## SiTeS [P21/c]
diffusion Monte Carlo on cohesion (with LDA's fixed nodes) results
DMC cohesive energy: 3.75 eV atom⁻¹

## BaCaMgP₂ [P3m1, trigonal]
diffusion Monte Carlo on cohesion (with LDA's fixed nodes) results
DMC cohesive energy: 3.576 eV atom⁻¹

## Mg2NCl [R-3m]
diffusion Monte Carlo on cohesion (with LDA's fixed nodes) results
DMC cohesive energy: 3.67 eV atom⁻¹

## Be2TeSe [R3m]
diffusion Monte Carlo on cohesion (with LDA's fixed nodes) results
DMC cohesive energy: 3.63 eV atom⁻¹

## Ba₂Ca₂Sb₂O [I4/mmm, tetragonal]
diffusion Monte Carlo on cohesion (with LDA's fixed nodes) results
DMC cohesive energy: 4.09 eV atom⁻¹

## Rb2K2OBr2 [I4/mmm]
diffusion Monte Carlo on cohesion (with LDA's fixed nodes) results
DMC cohesive energy: 2.96 eV atom⁻¹